Ni2Co3O8 (P-1, No. 2) | r²SCAN+U | shear modulus 91.0 GPa | Young's modulus 231 GPa | Poisson ratio 0.27 | density 5.74 g/cm³ | hydrostatic bulk modulus 159 GPa | universal anisotropy index 0.68
Pt6Zn5In (Immm, No. 71) | DFT-r2SCAN | shear modulus 69.7 GPa | Young's modulus 186 GPa | Poisson ratio 0.34 | density 15.1 g/cm³ | hydrostatic bulk modulus 190 GPa | universal anisotropy index 0.39
MgTiPtZn (F-43m, No. 216) | DFT-r2SCAN | shear modulus 50.5 GPa | Young's modulus 135 GPa | Poisson ratio 0.33 | density 8.90 g/cm³ | hydrostatic bulk modulus 133 GPa | universal anisotropy index 2.5
ordered ScTa0.25Nb0.75O4 (Pmm2, No. 25) | DFT-r2SCAN | shear modulus 95 GPa | Young's modulus 247 GPa
Ca5Sb2Te2 (Cmce, No. 64) | DFT-r2SCAN | shear modulus 23 GPa | Young's modulus 58 GPa
Sr2In2Ga (C2/m, No. 12) | DFT-r2SCAN | shear modulus 23.2 GPa | Young's modulus 57.5 GPa | Poisson ratio 0.24 | density 5.20 g/cm³ | hydrostatic bulk modulus 36.7 GPa | universal anisotropy index 0.70
BiIn2Se4 (Imma) | r²SCAN+rVV10 | shear modulus 9 GPa | Young's modulus 26 GPa
Zr4GeC2Sb (P-6m2, No. 187) | DFT-r2SCAN | shear modulus 70.6 GPa | Young's modulus 183 GPa | Poisson ratio 0.29 | density 7.01 g/cm³ | hydrostatic bulk modulus 146 GPa | universal anisotropy index 0.63
LaYScAlO6 (P-1, No. 2) | DFT-r2SCAN | shear modulus 98 GPa | Young's modulus 251 GPa
B2 OsAl | DFT-r2SCAN | shear modulus 133 GPa | Young's modulus 340 GPa | Poisson ratio 0.28 | density 13.4 g/cm³ | hydrostatic bulk modulus 257 GPa | universal anisotropy index 0.33 [observed: density 13.288 g/cm³ (X-ray)]
Li2MgMnSc2O6 (Fddd, No. 70) | r²SCAN+U | shear modulus 90 GPa | Young's modulus 222 GPa
Y4Ag3In (R-3m, No. 166) | DFT-r2SCAN | shear modulus 26 GPa | Young's modulus 69 GPa
Sr2Mg3Ga2 (C2/m) | DFT-r2SCAN | shear modulus 19.5 GPa | Young's modulus 49.1 GPa | Poisson ratio 0.26 | density 3.39 g/cm³ | hydrostatic bulk modulus 33.4 GPa | universal anisotropy index 1.4
SrMgZn3 (P42/mmc, No. 131) | DFT-r2SCAN | shear modulus 18.3 GPa | Young's modulus 48.5 GPa | Poisson ratio 0.33 | density 4.69 g/cm³ | hydrostatic bulk modulus 46.4 GPa | universal anisotropy index 3.2
BaTa2O6 (Pbam, No. 55) | DFT-r2SCAN | shear modulus 70.1 GPa | Young's modulus 180 GPa | Poisson ratio 0.28 | density 7.92 g/cm³ | hydrostatic bulk modulus 125 GPa | universal anisotropy index 1.8 [observed: BaTa2O6 (hexagonal, P6/mmm): density 7.65 g/cm³ (experimental density)]
LiVO3·H2O (P21/m, No. 11) | r²SCAN+rVV10 | shear modulus 32 GPa | Young's modulus 82 GPa
Y8Sb4AsSe3 (R-3m, No. 166) | r²SCAN+rVV10 | shear modulus 47.0 GPa | Young's modulus 116 GPa | Poisson ratio 0.24 | density 5.88 g/cm³ | hydrostatic bulk modulus 74.2 GPa | universal anisotropy index 1.0
Sm3(BO3)S3 (P-1, No. 2) | DFT-r2SCAN | shear modulus 47.8 GPa | Young's modulus 123 GPa | Poisson ratio 0.29 | density 5.79 g/cm³ | hydrostatic bulk modulus 97.8 GPa | universal anisotropy index 0.16
NdRu2Si2 (I4/mmm, No. 139) | DFT-r2SCAN | shear modulus 87.2 GPa | Young's modulus 217 GPa | Poisson ratio 0.25 | density 7.73 g/cm³ | hydrostatic bulk modulus 138 GPa | universal anisotropy index 0.27
V2W2Mo3 (C2/m) | DFT-r2SCAN | shear modulus 114 GPa | Young's modulus 299 GPa | Poisson ratio 0.31 | density 12 g/cm³ | hydrostatic bulk modulus 266 GPa | universal anisotropy index 0.29
HfB12 (Fm-3m, No. 225) | DFT-r2SCAN | shear modulus 215 GPa | Young's modulus 497 GPa
Sr4BiI5 (C2/m, No. 12) | r²SCAN+rVV10 | shear modulus 10 GPa | Young's modulus 25 GPa
ScVC2 (Pnma) | DFT-r2SCAN | shear modulus 117 GPa | Young's modulus 295 GPa
Sc2SiS (Cmcm, No. 63) | DFT-r2SCAN | shear modulus 71 GPa | Young's modulus 173 GPa
SrZnV2O7 (P21/c, No. 14) | DFT-r2SCAN | shear modulus 36.8 GPa | Young's modulus 96.5 GPa | Poisson ratio 0.31 | density 4.14 g/cm³ | hydrostatic bulk modulus 82.7 GPa | universal anisotropy index 0.52
La5Ge5Si2 (C2/m, No. 12) | DFT-r2SCAN | shear modulus 37 GPa | Young's modulus 93 GPa
Sr2RhAu3Ga4 (P-4m2, No. 115) | DFT-r2SCAN | shear modulus 16.2 GPa | Young's modulus 45.6 GPa | Poisson ratio 0.41 | density 9.24 g/cm³ | hydrostatic bulk modulus 78.1 GPa | universal anisotropy index 8.6
La8ScIn2 (Immm, No. 71) | DFT-r2SCAN | shear modulus 13.7 GPa | Young's modulus 36.4 GPa | Poisson ratio 0.33 | density 6.10 g/cm³ | hydrostatic bulk modulus 34.5 GPa | universal anisotropy index 0.66
Ba2Pd3AgGe4 (P-4m2, No. 115) | DFT-r2SCAN | shear modulus 29.2 GPa | Young's modulus 78.0 GPa | Poisson ratio 0.33 | density 7.66 g/cm³ | hydrostatic bulk modulus 78.1 GPa | universal anisotropy index 0.83
Y3ZrN4 (Cmmm) | DFT-r2SCAN | shear modulus 144 GPa | Young's modulus 345 GPa
BeMoN2 (P63mc, No. 186) | DFT-r2SCAN | shear modulus 186 GPa | Young's modulus 460 GPa
LaGaBiSb (C2221, No. 20) | r²SCAN+rVV10 | shear modulus 37 GPa | Young's modulus 92 GPa